Simulation summary

Within DFT (r2SCAN), a (110) slab of Cu$_{2}$CdSiTeSe$_{3}$ [Cm] (outermost layer a half layer of Te, subsurface Cd, from the bulk band edges) is found to have a CBM depth below vacuum of 3.82 eV.
Within MGGAC, a two-dimensional structure of GaS$_{2}$ [P$\bar{1}$] (3 layers) is found to have a CBM depth below vacuum of 3.62 eV.
The (100) surface of Ba2LaAlTe5 [Cmc21] (ending in Ba2LaAlTe5 over Ba2LaAlTe5, from the bulk band edges) was studied in r2SCAN+rVV10, where its CBM depth below vacuum equals 3.41 eV.
A (001) slab of CoSn$_{2}$O$_{5}$ [Cmcm] (outermost layer O, subsurface SnO, from the bulk band edges) was studied in r2SCAN+U, where its CBM depth below vacuum equals 4.90 eV.
Within hybrid DFT (HSE06), the (01-12) surface of Cs2NaAl3F12 [R-3m] (ending in 2 F over F, from the bulk band edges) is found to have a CBM depth below vacuum of 0.90 eV.
A (010) slab of Co(C$_{4}$H$_{6}$N$_{8}$)(N$_{3}$)$_{2}$ [P$\bar{1}$] (outermost layer 2 N, subsurface CH$_{2}$N (out of CH$_{2}$N$_{4}$) and N, from the bulk band edges) was studied in r2SCAN+rVV10, where its CBM depth below vacuum equals 3.98 eV.
Within hybrid DFT (HSE06), a (0001) slab of BaAgP [P6$_{3}$/mmc] (outermost layer a half layer of Ba, subsurface AgP, from the bulk band edges) (remark: The ionisation energy lies outside the usual range, so it may be wrong) is found to have a CBM depth below vacuum of 0.36 eV.
Within r2SCAN+U, a (01$\bar{1}$2) slab of GaCr(BO$_{3}$)$_{2}$ [R$\bar{3}$] (outermost layer a half layer of O, subsurface a half layer of B$_{2}$O$_{2}$, a half layer of O and GaCr, from the bulk band edges) is found to have a CBM depth below vacuum of 4.62 eV.
Within hybrid DFT (HSE06), a (100) slab of Ir$_{4}$Ge$_{5}$ [P$\bar{4}$c2] (outermost layer a half layer of Ge, subsurface Ge and Ge, from the bulk band edges) is found to have a CBM depth below vacuum of 4.18 eV.
Within hybrid DFT (HSE06), a (100) slab of Mn$_{2}$GeS$_{4}$ [Pnma] (outermost layer Mn, subsurface 2 S, from the bulk band edges) is found to have a CBM depth below vacuum of 4.46 eV.
The (110) surface of LaP2 [Cc] (ending in half a plane of P over 2 P, from the bulk band edges) was studied in DFT (r2SCAN), where its CBM depth below vacuum equals 4.11 eV.
A (100) slab of K$_{2}$(OH)Br [P2$_{1}$/m] (outermost layer O, subsurface 2 K, from the bulk band edges) was studied in hybrid DFT (HSE06), where its CBM depth below vacuum equals 0.47 eV.